Calculated properties

According to r²SCAN, ScPtBi in F-43m (at 300 K) has a phonon frequency below which 50% of the heat is carried for a grain size of 100 nm of 58 cm⁻¹ and a phonon frequency below which 90% of the heat is carried for a grain size of 100 nm of 122 cm⁻¹.
At the r²SCAN level, N3 Sr2 Ta1 in C2/c (at 300 K) shows a phonon frequency below which 50% of the heat is carried for a grain size of 100 nm of 58 cm⁻¹ and a phonon frequency below which 90% of the heat is carried for a grain size of 100 nm of 218 cm⁻¹.
According to r²SCAN+U, MnAsO4·H2O in C2/c (at 300 K) has a phonon frequency below which 50% of the heat is carried for a grain size of 100 nm of 82 cm⁻¹ and a phonon frequency below which 90% of the heat is carried for a grain size of 100 nm of 209 cm⁻¹.
At the r²SCAN level, K1 N3 Si2 in Cmc21 (at 300 K) shows a phonon frequency below which 50% of the heat is carried for a grain size of 100 nm of 185 cm⁻¹ and a phonon frequency below which 90% of the heat is carried for a grain size of 100 nm of 455 cm⁻¹.
At the r²SCAN level, quartz-type BPO4 (at 300 K) shows a phonon frequency below which 50% of the heat is carried for a grain size of 100 nm of 143 cm⁻¹ and a phonon frequency below which 90% of the heat is carried for a grain size of 100 nm of 356 cm⁻¹.
At the r²SCAN+rVV10 level, As3 In5 S3 in Pmm2 (at 600 K) shows a phonon frequency below which 50% of the heat is carried for a grain size of 100 nm of 38 cm⁻¹ and a phonon frequency below which 90% of the heat is carried for a grain size of 100 nm of 107 cm⁻¹.
At the r²SCAN+rVV10 level, W2Te3Se in Pm (at 600 K) shows a phonon frequency below which 50% of the heat is carried for a grain size of 100 nm of 49 cm⁻¹ and a phonon frequency below which 90% of the heat is carried for a grain size of 100 nm of 98 cm⁻¹.
According to r²SCAN+rVV10, Fe2 Ta1 Te3 in P21/m (at 600 K) has a phonon frequency below which 50% of the heat is carried for a grain size of 100 nm of 35 cm⁻¹ and a phonon frequency below which 90% of the heat is carried for a grain size of 100 nm of 74 cm⁻¹.
At the r²SCAN level, Ag1 Ge1 Y1 in F-43m (at 300 K) shows a phonon frequency below which 50% of the heat is carried for a grain size of 100 nm of 50 cm⁻¹ and a phonon frequency below which 90% of the heat is carried for a grain size of 100 nm of 143 cm⁻¹.
At the r²SCAN level, Ba2 Mo1 O6 Zn1 in Fm-3m (at 600 K) shows a phonon frequency below which 50% of the heat is carried for a grain size of 100 nm of 85 cm⁻¹ and a phonon frequency below which 90% of the heat is carried for a grain size of 100 nm of 375 cm⁻¹.
According to r²SCAN, Ca2InNbO6 in P21/c (at 600 K) has a phonon frequency below which 50% of the heat is carried for a grain size of 100 nm of 79 cm⁻¹ and a phonon frequency below which 90% of the heat is carried for a grain size of 100 nm of 278 cm⁻¹.
According to r²SCAN, Ba2NbN3 in C2/c (at 300 K) has a phonon frequency below which 50% of the heat is carried for a grain size of 100 nm of 50 cm⁻¹ and a phonon frequency below which 90% of the heat is carried for a grain size of 100 nm of 345 cm⁻¹.
According to r²SCAN+rVV10, As1 Ca2 Sb1 Zn1 in P21/m (at 300 K) has a phonon frequency below which 50% of the heat is carried for a grain size of 100 nm of 50 cm⁻¹ and a phonon frequency below which 90% of the heat is carried for a grain size of 100 nm of 121 cm⁻¹.
According to r²SCAN+rVV10, wurtzite GaSb in P63mc (at 600 K) has a phonon frequency below which 50% of the heat is carried for a grain size of 100 nm of 56 cm⁻¹ and a phonon frequency below which 90% of the heat is carried for a grain size of 100 nm of 112 cm⁻¹.
According to r²SCAN+U, Ga1 In1 Mn1 O4 in Imma (at 300 K) has a phonon frequency below which 50% of the heat is carried for a grain size of 100 nm of 91 cm⁻¹ and a phonon frequency below which 90% of the heat is carried for a grain size of 100 nm of 234 cm⁻¹.
According to r²SCAN+U+rVV10, MoI3 in P63/mcm (at 600 K) has a phonon frequency below which 50% of the heat is carried for a grain size of 100 nm of 36 cm⁻¹ and a phonon frequency below which 90% of the heat is carried for a grain size of 100 nm of 121 cm⁻¹.
At the r²SCAN+U level, Mg1 Mn5 O8 in I-4m2 (at 600 K) shows a phonon frequency below which 50% of the heat is carried for a grain size of 100 nm of 91 cm⁻¹ and a phonon frequency below which 90% of the heat is carried for a grain size of 100 nm of 376 cm⁻¹.
At the r²SCAN+U level, CaMn(BO3)2 in R-3 (at 600 K) shows a phonon frequency below which 50% of the heat is carried for a grain size of 100 nm of 118 cm⁻¹ and a phonon frequency below which 90% of the heat is carried for a grain size of 100 nm of 312 cm⁻¹.
At the r²SCAN level, Cu1 Hf2 La1 N4 in Cmcm (at 600 K) shows a phonon frequency below which 50% of the heat is carried for a grain size of 100 nm of 90 cm⁻¹ and a phonon frequency below which 90% of the heat is carried for a grain size of 100 nm of 300 cm⁻¹.
According to r²SCAN, ZnBeS2 in Pna21 (at 300 K) has a phonon frequency below which 50% of the heat is carried for a grain size of 100 nm of 74 cm⁻¹ and a phonon frequency below which 90% of the heat is carried for a grain size of 100 nm of 224 cm⁻¹.
At the r²SCAN level, CaH2P2O7 in C2/c (at 600 K) shows a phonon frequency below which 50% of the heat is carried for a grain size of 100 nm of 58 cm⁻¹.
At the r²SCAN level, As1 P1 Sn1 Zn1 in I212121 (at 600 K) shows a phonon frequency below which 50% of the heat is carried for a grain size of 100 nm of 56 cm⁻¹ and a phonon frequency below which 90% of the heat is carried for a grain size of 100 nm of 115 cm⁻¹.
According to r²SCAN+rVV10, Ca6Se5S in C2/m (at 300 K) has a phonon frequency below which 50% of the heat is carried for a grain size of 100 nm of 88 cm⁻¹ and a phonon frequency below which 90% of the heat is carried for a grain size of 100 nm of 142 cm⁻¹.
According to r²SCAN, NaSmGeO4 in Pnma (at 600 K) has a phonon frequency below which 50% of the heat is carried for a grain size of 100 nm of 61 cm⁻¹ and a phonon frequency below which 90% of the heat is carried for a grain size of 100 nm of 241 cm⁻¹.